Formula & Symmetry & System & experiment & Theory & Remark & Result \\
\hline
LaYTe3 & Cmcm & - & - & r²SCAN and r²SCAN+rVV10 & - & high-frequency dielectric constant 9.39; ionic dielectric constant 9.47; refractive index 3.07; birefringence 0.092; sub-bandgap reflectance 0.258; optical polarizability 29.6 Å³ per formula unit \\
Ta$_{5}$CrMn$_{4}$ & P4/mmm & - & - & r2SCAN & - & d$_{NN}$(Ta–Mn) 2.64 angstrom; d$_{NN}$(Ta–Cr) 2.67 angstrom \\
VN(100) grown on Ge$_{2}$Sb$_{2}$Te$_{5}$(0001) & - & - & - & r²SCAN+rVV10 & - & shortest interatomic distance across the interface 3.09 angstrom; potential step due to the interface dipole -0.52 eV \\
Sr$_{2}$MgZn$_{4}$Ge$_{3}$ & P$\bar{4}$m2 & - & - & r2SCAN & metallic, and in good metals electrons carry most of the heat & B/G 1.44; P-wave velocity V$_{P}$ 4.58 km/s; shear sound velocity 2.75 km/s; average acoustic velocity 3.04 km/s; Debye characteristic temperature 331 K; glass limit of κ$_{lat}$ 0.75 W/mK \\
Ir3Si5 & P21/c & Ga on Si's site, site 4e at 0.45 0.22 0.31 & - & r²SCAN with HSE06 band edges & - & (−/0) CTL above the VBM 0.01 eV; (−/0) CTL below the CBM 1.49 eV \\
UK2RbTe4 & #10 & - & - & r²SCAN+rVV10 & - & U 5f-band center vs. VBM (occupied states) -0.90 eV; electron occupation of the 5s subshell per tellurium atom 1.7; Te 5s-band center vs. VBM (occupied states) -9.91 eV; electron occupation of the 5p subshell per tellurium atom 4.7; Te 5p-band center vs. VBM (occupied states) -1.44 eV \\
Be4Ga2Ge3SiN10 & C2 & (051) surface & - & r2SCAN & may be polar & surface energy per unit area 2.35 J m⁻² \\
Hf6GaSb2 & P-62m & (10-10) surface, 19.4 Å film & - & r²SCAN+D3(BJ)-ATM & - & surface energy per unit area 1.93 J m⁻² \\
ordered Mg$_{0.125}$Zn$_{0.875}$Te & F$\bar{4}$3m & - & - & G0W0 with the Wannier-Mott model (from r²SCAN) & with the binding by the Wannier-Mott model & calculated G0W0+BSE optical gap 2.59 eV \\
Ru(0001)/Ga$_{2}$O$_{3}$(11$\bar{2}$0) (corundum type) interface & - & - & - & r²SCAN+rVV10 & this method failed a lab check: a work of adhesion's change between two substrates & work of separation 2.11 J m⁻²; min(W$_{sep}$, 2γ_metal) 2.11 J m⁻²; contact angle θ 110 deg \\
P63/mmc Ta4AlC3(0001) on Pnma SrSnO3(001) & - & - & - & r²SCAN+rVV10 with HSE06 band edges & this method failed a lab check: a barrier's change between two metals on one substrate & n-type SBH 0.03 eV; p-type SBH 3.55 eV \\
Ti$_{3}$Ta$_{2}$AlC$_{2}$ & P3m1 & constrained to the Zr$_{3}$Ta$_{2}$AlC$_{2}$ lattice & - & r2SCAN & doubtful & largest local magnetic moment (spin contribution) 1.142 μ_B \\
Mg$_{3}$Pd$_{2}$PtZn$_{3}$ & P$\bar{6}$2m & - & - & r2SCAN & - & calculated VBM–CBM gap 0.00 eV \\
Ba3Ga2Al3 & P63/mmc & K substituting for Ba (14-fold site), 1 in 12 & - & r²SCAN+SOC & - & DOS near E$_{F}$ (about ±0.4 eV) 0.426 states/eV per atom \\
CaCu$_{4}$Zn$_{8}$ & I4/mmm & - & - & r2SCAN & - & formation energy -0.18 eV per atom \\
aluminum titanate (Al$_{2}$TiO$_{5}$) & Pnma & - & Al2TiO5 (orthorhombic, Cmcm): refractive index 1.98 (at 589 nm, least principal value) & r²SCAN, of the electrons alone, at long wavelengths & - & birefringence 0.059; refractive index 1.942 \\
Zr$_{2}$Ni$_{7}$(110) & C2/m & terminated by half a layer of Ni over Zr, Ni and Ni & - & r2SCAN & - & half the trace of the surface stress tensor (tensile positive) 1.4 N/m \\
tungsten (W) & - & T = 300 K & - & r2SCAN & - & frequency at 50% cumulative lattice thermal conductivity 135 cm^-1; frequency at 90% cumulative lattice thermal conductivity 181 cm^-1 \\
Ni$_{5}$Cu$_{3}$ & R$\bar{3}$m & - & - & r2SCAN & - & shear modulus of elasticity 83.8 GPa; Young's modulus 220 GPa; Poisson's ratio ν 0.32; ρ$_{calc}$ 9.31 g/cm³; K 200 GPa; universal anisotropic index 1.4 \\
SrLaInO$_{4}$ & Pca2$_{1}$ & magnesium substituting for indium & - & r²SCAN with HSE06 band edges & further charges may be stable & (−/0) CTL above the VBM 0.95 eV; (−/0) CTL below the CBM 3.35 eV \\
Sr6Sb2AsBr3 & #12 & - & - & HSE06 & doubtful: it includes the strain energy of another functional's geometry & energy relative to the composition-weighted average of Sr$_{2}$SbBr and Sr$_{2}$AsBr in their R$\bar{3}$m forms 2.678 meV per atom \\
Mg$_{6}$Ag$_{5}$Ga & Cmmm & - & - & r2SCAN & - & CIELAB lightness 92; a* 0.00; b* -1; CIE 1976 a,b chroma 1 \\
aluminum vanadate (AlVO$_{4}$) & C2/m & (001) surface plane, terminated by 2 O over Al, from the bulk band edges & - & r2SCAN & - & surface electron affinity χ 4.85 eV \\
zinc telluride (ZnTe) & P6$_{4}$22 & at 2 gigapascals & ZnTe (F-43m) at ambient pressure: electron mass 0.12 m_e (weighted average over directions) & TASK & - & electron effective mass 0.24 m_0 \\
lanthanum aluminate (LaAlO$_{3}$) & Cmcm & magnesium substituting for aluminum, 4c site at fractional coordinates (0, 0.41, 0.25), growth optimized for forming this defect & - & r²SCAN with HSE06 band edges & further charges may be stable & E$_{f}$(q = +1, E$_{F}$ = E$_{VBM}$) 2.05 eV; E$_{f}$(q = 0, E$_{F}$ = E$_{VBM}$) 2.01 eV; E$_{f}$(q = -1, E$_{F}$ = E$_{VBM}$) 3.30 eV \\
AlMnCu2Se4 & #82 & - & - & r2SCAN & - & root-mean-square displacement of copper along the c axis at 298 K 0.128 angstrom; u$_{rms}$,⊥c(Cu, 298 K) 0.129 angstrom; root-mean-square displacement of manganese along the c axis at 298 K 0.114 angstrom; u$_{rms}$,⊥c(Mn, 298 K) 0.120 angstrom; root-mean-square displacement of aluminum along the c axis at 298 K 0.109 angstrom; u$_{rms}$,⊥c(Al, 298 K) 0.109 angstrom \\
amorphous In19Si17Se64 & - & - & - & r²SCAN+rVV10 & a learned potential made the glass; this method failed its lab check; its conductivities tend to be low & thermal conductivity at 600 K from Allen-Feldman theory 0.165 W/mK \\
RbTlInNbTe$_{4}$ & I222 & - & - & PET-OMat-S (machine-learned potential) & - & minimum optical phonon frequency ω$_{min}$ at the Γ point (imaginary modes negative) 19.35 cm^-1 \\
MgCdZn$_{2}$Se$_{4}$ & I$\bar{4}$2m & thulium substituting for cadmium & - & r²SCAN+rVV10 with HSE06 band edges & 4f levels left out & (0/+) CTL above the VBM 2.40 eV; (0/+) CTL below the CBM 0.03 eV \\
TaC(100) contact to monolayer WS$_{2}$ & - & - & - & r²SCAN+rVV10 with HSE06 band edges & this method failed a lab check: a barrier's change between two contacts, against spectra & n-type SBH 0.218 eV; p-type SBH 1.85 eV \\
nitrogen dioxide (NO$_{2}$) & P2$_{1}$/m & (10$\bar{1}$) surface plane & - & r²SCAN+rVV10 & - & surface energy per unit area 0.21 J m⁻² \\
MgThN$_{2}$ & Imma & - & - & r2SCAN & - & ρ$_{calc}$ 7.64 g/cm³; energy above the lowest-energy combination of other phases 72 meV per atom; energy of cohesion 5.70 eV per atom \\